First-principles data

Formula; Space group; Theory; Result
C18H10F2N2O4; P-1; vdW-DF3-opt1; "conventional cell volume (36 atoms) 348.1 Å³; volume per atom 9.670 Å³"
TiCa3O4; R-3m; r2SCAN+U; unit cell volume (hexagonal axes, Z = 3) 308.4 Å³
MgAu2SiS3Se; Cm; r²SCAN; "cell volume 357.8 Å³; number of formula units Z 2"
Zr2SrBaO6; I4/mmm; rigid-ion Morse (force field); "volume of the conventional unit cell (20 atoms) 291.7 Å³; volume per atom 14.59 Å³"